First-principles data

Hf3SnH (Pm-3m) / PBEsol (remark: doubtful) / electron-phonon coupling parameter 2.641 / electronic mean free path at T = 300 K 1.364 nm